First-principles data

Formula  Space group  System  Theory  Remark  Result
ordered Ca3Sn0.5Si0.5O  P4/mmm, tetragonal  -  SOGGA11  -  elastic constant C13 21.06 GPa; elastic constant C33 96.78 GPa; elastic constant C44 46.40 GPa; isotropic Poisson ratio (VRH) 0.158; speed of sound (longitudinal, polycrystalline) 5.828 km/s; transverse acoustic velocity vT in polycrystalline form 3.714 km/s
V2AgKTe2O12  P-3, trigonal  -  r²SCAN+U  -  cell volume per atom 14 Å3/atom
AgAu2Bi2  P4/mbm  -  r2SCAN meta-GGA  -  R at λ = 450 nm 63 %; R at λ = 550 nm 68 %; R at λ = 633 nm 67 %; R at λ = 650 nm 67 %
ordered Ga0.5Al0.5F3  R-3, rhombohedral  Ga interstitial  DD-RSH-CAM  -  (+/3+) thermodynamic transition level above the valence band edge 8.20 eV; (+/3+) thermodynamic transition level below the conduction band edge 5.44 eV
barium platinum sulfide (BaPtS3)  P63/mmc, hexagonal  -  r2SCAN meta-GGA  -  CBM effective mass 0.46 m_e
V-Cr-Pt compound V2CrPt9  P4/mmm, tetragonal  -  r2SCAN meta-GGA  -  ⟨V_Bader⟩(V) 9.1 Å3; ⟨V_Bader⟩(Cr) 9.7 Å3; ⟨V_Bader⟩(Pt) 16.6 Å3
tin oxide (SnO2)  -  Cu hopping between interstitial positions, rutile, 1+ charge state  CCSD(T) embedded in RPA+  In this method r2SCAN's two structures are level within 0.03 eV, so they probably aren't its own minimum and saddle, and its own barrier may be higher; this method missed its lab check  barrier height for migration in the [0 0 1] direction 0.00 eV
SiH3Br  Cmc21, orthorhombic  at 4 GPa  HSE06+D3  without LO-TO splitting  highest Γ-point phonon frequency 2361 cm⁻¹
Ba4Hf3TiO11  P4mm  -  BEEF-vdW  doubtful: it includes the strain energy of another functional's geometry  heat of formation -3.2 eV per atom
MgAg2Sn  P4/mmm  -  r2SCAN meta-GGA  -  average partial charge on magnesium by Bader partitioning 1.59 e; average partial charge on silver by Bader partitioning -0.73 e; average partial charge on tin by Bader partitioning -0.13 e
vanadium chromium boride (VCr2B6)  P6/mmm, hexagonal  -  r2SCAN meta-GGA  -  resistivity × MFP, worst axis 26.5 ×10⁻¹⁶ Ω m²
ordered W0.5Mo0.5O2  Cmmm, orthorhombic  -  r²SCAN+U  -  local magnetic moment on W 0.55 μB; local magnetic moment on Mo 1.74 μB
lithium lanthanum telluride (LiLaTe2)  Pmmn, orthorhombic  -  r²SCAN+rVV10 shifted to the HSE06 gap  -  refractive index extrapolated to infinite wavelength 2.77; high-frequency relative permittivity 7.67; index of refraction at 589 nm 3.06; long-wavelength birefringence 0.205; Δn(589 nm) 0.146; direct absorption onset at α = 1 μm⁻¹ 1.54 eV
potassium lanthanum zirconium sulfide (K3La3ZrS8)  R-3m, rhombohedral  -  r²SCAN+rVV10  -  VB1–VB2 splitting 0.00 eV
ordered TiTa0.5Nb0.5Co6  P4/mmm, tetragonal  +0.8% uniaxial strain parallel to [100]  SevenNet-0 (machine-learned potential)  -  cell volume per atom 12 Å3/atom
Sr2Cu4AuGe3  P-4m2  -  r2SCAN meta-GGA  -  bare intraband plasma frequency ħω_p 4.60 eV; smallest eigenvalue of the unscreened plasma frequency tensor 2.61 eV; first (lowest) plasmon energy 13.11 eV; LSPR quality factor −ε′/ε″ (λ = 633 nm) 0.70; solar-weighted absorptance of an optically thick sample 36 %; luminous transmittance of a 10 nm thick film 37 %